r²SCAN gives tetragonal Co₄MgSc₅ (space group No. 123) an elastic constant (C11) of 171 GPa, an elastic constant (C12) of 37.8 GPa, an elastic constant (C13) of 45.1 GPa, an elastic constant (C33) of 121 GPa, an elastic constant (C44) of 55.3 GPa and an elastic constant (C66) of 47.0 GPa. r2SCAN+rVV10 gives monoclinic Bi₃Mg₂Sr₂ (space group No. 12) an elastic constant (C46) of -2.1 GPa. r²SCAN predicts that AgCrHfS4 (space group Imma) has an elastic constant (C11) of 117 GPa, an elastic constant (C12) of 52.2 GPa, an elastic constant (C13) of 66.0 GPa, an elastic constant (C22) of 146 GPa, an elastic constant (C23) of 68.6 GPa and an elastic constant (C33) of 101 GPa. r²SCAN predicts that cubic Al₃HoPb₂O₈ (space group No. 224) has an elastic constant (C11) of 156 GPa, an elastic constant (C12) of 86.5 GPa and an elastic constant (C44) of 69.8 GPa. r²SCAN predicts that monoclinic Fe₄B₃ (space group No. 15) has an elastic constant (C11) of 443 GPa, an elastic constant (C12) of 90.2 GPa, an elastic constant (C13) of 96.5 GPa, an elastic constant (C22) of 392 GPa, an elastic constant (C23) of 137 GPa and an elastic constant (C33) of 417 GPa. r²SCAN gives Zr5SiSb2 (space group I4/mcm) an elastic constant (C11) of 233 GPa, an elastic constant (C12) of 93.5 GPa, an elastic constant (C13) of 65.0 GPa, an elastic constant (C33) of 201 GPa, an elastic constant (C44) of 49.0 GPa and an elastic constant (C66) of 86.2 GPa. r²SCAN gives orthorhombic GaHf (space group No. 57) an elastic constant (C11) of 250 GPa, an elastic constant (C12) of 88.0 GPa, an elastic constant (C13) of 75.4 GPa, an elastic constant (C22) of 242 GPa, an elastic constant (C23) of 58.6 GPa and an elastic constant (C33) of 225 GPa. r²SCAN gives orthorhombic PtYb (space group No. 62) an elastic constant (C44) of 48.6 GPa, an elastic constant (C55) of 33.5 GPa and an elastic constant (C66) of 52.8 GPa. r²SCAN predicts that Pd3CuZn2 (space group P4/mmm) has an elastic constant (C11) of 208 GPa, an elastic constant (C12) of 131 GPa, an elastic constant (C13) of 161 GPa, an elastic constant (C33) of 167 GPa, an elastic constant (C44) of 93.4 GPa and an elastic constant (C66) of 81.9 GPa. r²SCAN gives tetragonal Ti₄BBi₂ (space group No. 87) an elastic constant (C16) of 6.3 GPa. r²SCAN gives orthorhombic Ag₅IrY₆ (space group No. 65) an elastic constant (C11) of 121 GPa, an elastic constant (C12) of 56.0 GPa, an elastic constant (C13) of 62.5 GPa, an elastic constant (C22) of 120 GPa, an elastic constant (C23) of 63.5 GPa and an elastic constant (C33) of 108 GPa. r²SCAN predicts that RhTi2Te4 (space group C2/m) has an elastic constant (C11) of 128 GPa, an elastic constant (C12) of 43.9 GPa, an elastic constant (C13) of 34.8 GPa, an elastic constant (C22) of 115 GPa, an elastic constant (C23) of 45.7 GPa and an elastic constant (C33) of 115 GPa. r²SCAN gives orthorhombic Ga₂In (space group No. 74) (remark: elastically unstable) an elastic constant (C11) of 55.3 GPa, an elastic constant (C12) of 37.5 GPa, an elastic constant (C13) of 44.0 GPa, an elastic constant (C22) of 52.2 GPa, an elastic constant (C23) of 54.5 GPa and an elastic constant (C33) of 75.6 GPa. r²SCAN gives Bi4V2O11 (space group Cm) an elastic constant (C46) of -10.1 GPa. r²SCAN gives rhombohedral Cd₄KP₃ (space group No. 166) an elastic constant (C11) of 99.3 GPa, an elastic constant (C12) of 39.2 GPa, an elastic constant (C13) of 21.5 GPa, an elastic constant (C33) of 57.5 GPa, an elastic constant (C44) of 21.0 GPa and an elastic constant (C14) of 2.0 GPa. r²SCAN predicts that hexagonal MnHfC (space group No. 189) has an elastic constant (C11) of 492 GPa, an elastic constant (C12) of 183 GPa, an elastic constant (C13) of 140 GPa, an elastic constant (C33) of 532 GPa and an elastic constant (C44) of 197 GPa. r²SCAN gives triclinic Ga₂In₅ (space group No. 2) an elastic constant (C45) of 0.1 GPa, an elastic constant (C46) of 0.3 GPa and an elastic constant (C56) of -0.9 GPa. r2SCAN+rVV10 and r2SCAN predicts that rhombohedral InYSe₂ (space group No. 160) has an elastic constant (C11) of 70.0 GPa, an elastic constant (C12) of 25.0 GPa, an elastic constant (C13) of 25.7 GPa, an elastic constant (C33) of 80.1 GPa, an elastic constant (C44) of 17.6 GPa and an elastic constant (C14) of -2.1 GPa. r2SCAN+rVV10 gives triclinic C₆H₁₁Cd₂Cl₅N₂O₃ (space group No. 2) an elastic constant (C45) of -0.7 GPa, an elastic constant (C46) of -0.4 GPa and an elastic constant (C56) of 0.9 GPa. r²SCAN gives rhombohedral CuCo₃Sb₁₂ (space group No. 148) an elastic constant (C11) of 149 GPa, an elastic constant (C12) of 48.4 GPa, an elastic constant (C13) of 53.0 GPa, an elastic constant (C33) of 143 GPa, an elastic constant (C44) of 54.6 GPa and an elastic constant (C14) of -9.1 GPa. r2SCAN+rVV10 predicts that rhombohedral RbGeBr₃ (space group No. 160) has an elastic constant (C11) of 30.6 GPa, an elastic constant (C12) of 8.7 GPa, an elastic constant (C13) of 9.8 GPa, an elastic constant (C33) of 16.1 GPa, an elastic constant (C44) of 12.6 GPa and an elastic constant (C14) of 5.1 GPa. r²SCAN gives monoclinic EuBS₃O₁₂ (space group No. 15) an elastic constant (C11) of 76.0 GPa, an elastic constant (C12) of 28.6 GPa, an elastic constant (C13) of 29.6 GPa, an elastic constant (C22) of 111 GPa, an elastic constant (C23) of 33.5 GPa and an elastic constant (C33) of 95.3 GPa. r²SCAN gives Ca2MgWO6 (space group C2/m) an elastic constant (C46) of 3.4 GPa. r²SCAN gives monoclinic MoTa₅ (space group No. 12) an elastic constant (C11) of 307 GPa, an elastic constant (C12) of 174 GPa, an elastic constant (C13) of 159 GPa, an elastic constant (C22) of 311 GPa, an elastic constant (C23) of 159 GPa and an elastic constant (C33) of 304 GPa.